compound & symmetry & theory & Ba 5d PDOS at E$_F$ (states/eV/Ba atom) & In 5s PDOS at E$_F$ (states/eV/In atom) & In 5p PDOS at E$_F$ (states/eV/In atom) & Ga 4s PDOS at E$_F$ (states/eV/Ga atom) & Ga 4p PDOS at E$_F$ (states/eV/Ga atom) \\
\hline
BaGaIn$_3$ & #107 & r²SCAN & 0.16 & 0.043 & 0.15 & 0.016 & 0.17 \\